Calculations on NbMnGe (space group P-62m, hexagonal) (double counting: fixed, bands: pbesol, kelvin: 600) with PBEsol+DMFT at 600 K with a fixed double counting yield a magnetic-ion contribution to the states at the poorer edge of the DMFT gap (0 if there is no gap or a wide band sets it) of 0.00 %.
Calculations on TmFePt$_{4}$ (space group F-43m, cubic) (double counting: fixed, bands: pbesol, kelvin: 600) with PBEsol+DMFT at 600 K with a fixed double counting (remark: 4f levels left out; 4f moments left out) yield a magnetic-ion contribution to the states at the poorer edge of the DMFT gap (0 if there is no gap or a wide band sets it) of 0.00 % and a site-averaged persistent magnetic moment μ_Fe in DMFT of 2.90 μB.
With r2SCAN+DMFT at 600 K, we obtain for MgVN$_{2}$ (space group R-3m, rhombohedral) (double counting: following, bands: r2scan, kelvin: 600) a magnetic-ion contribution to the states at the poorer edge of the DMFT gap (0 if there is no gap or a wide band sets it) of 0.00 %.
Calculations on ilmenite-type MnGeO$_{3}$ with PBEsol+DMFT at 600 K yield a magnetic-ion contribution to the states at the poorer edge of the DMFT gap (0 if there is no gap or a wide band sets it) of 0.00 %.